DFT results

CuMgP in No. 62 by r2SCAN+rVV10 → main component V_zz of the copper EFG tensor 0.62 10²¹ V/m², EFG asymmetry parameter η at Cu 0.26, ν_NQR(⁶³Cu) 1.66 MHz, quadrupolar coupling constant C_Q of copper-63 3.27 MHz
CuZrSi2 in No. 129 by r2SCAN+rVV10 → main component V_zz of the copper EFG tensor 0.64 10²¹ V/m², EFG asymmetry parameter η at Cu 0.00, ν_NQR(⁶³Cu) 1.70 MHz, quadrupolar coupling constant C_Q of copper-63 3.41 MHz